First-principles data

formula  symmetry  case  theory  remark  result
La2Mg3Co2  C2/m  -  r2SCAN  -  mean Bader charge (La) 1.09 e; mean Bader charge (Mg) 0.63 e; mean Bader charge (Co) -2.03 e
Zn2GeSiP4  I-4  point defect Fe_Zn, 2c site (0, 0.5, 0.25)  HSE06  -  transition level above valence band (0/-1) 1.55 eV; transition level below conduction band (0/-1) 0.34 eV
Ba3AsOCl  P21/m  -  r2SCAN+rVV10 shifted to the HSE06 gap  -  refractive index at 589 nm (at 32° from c) 2.40; refractive index at 589 nm (at 41° from a) 2.58; refractive index at 589 nm (along b) 2.89
ferroelectric orthorhombic hafnia  -  point defect C_i  DD-RSH-CAM  further charges may be stable  transition level above valence band (+4/+2) 3.41 eV; transition level below conduction band (+4/+2) 3.78 eV; transition level above valence band (+2/+1) 4.02 eV; transition level below conduction band (+2/+1) 3.17 eV; transition level above valence band (+1/0) 4.08 eV; transition level below conduction band (+1/0) 3.11 eV
InAlSb2  I-42d  -  r2SCAN  -  energy relative to the P-4m2 structure -10.38 meV/atom
CsZnTlF4  I4mm  -  rMS-RPBEl  -  formation energy -2.11 eV/atom
Li4Ir3Al5  Imm2  (101) facet  r2SCAN  -  surface energy 1.26 J/m2
LuRe2  P63/mmc  -  r2SCAN  -  states at the Fermi level 0.68 per eV per atom
YC (yttrium monocarbide)  C2/m  (010) facet, slab thickness = 7.0 Å  HSE12s  -  density of states within about 0.2 eV of the Fermi level 0.462 states/eV per atom
CaTi2O5  Pbam  point defect Ti_Ca, under the most favorable growth conditions for the defect  r2SCAN with HSE06 band edges  further charges may be stable  formation energy with Fermi level in mid gap -1.95 eV
Mo2CoB2  Immm  -  r2SCAN+SOC  -  density of states within about 0.2 eV of the Fermi level 0.519 states/eV per atom
Nb3Fe2  P4/mmm  -  r2SCAN  -  reflectance (450 nm) 55 %; reflectance (550 nm) 56 %; reflectance (633 nm) 57 %; reflectance (650 nm) 58 %
Mg2Si5N8  Cc  (10-1) surface  r2SCAN+rVV10  may be polar  surface energy 2.54 J/m2
Bi2SeS2  Immm  vacancy-mediated Bi self-diffusion, ion charge: 3, path: the easiest  r2SCAN+rVV10 on a learned potential's paths  -  migration barrier 0.75 eV
La3Mg4Y  P4/mmm  -  rMS-RPBEl  -  density of states within about 0.2 eV of the Fermi level 0.978 states/eV per atom
CsCN7 (cesium 5-azidotetrazolate)  P212121  -  r2SCAN  -  powder d 0.64 pm/V; largest d with pump and harmonic polarised alike 0.88 pm/V; Miller ratio 0.170 pm/V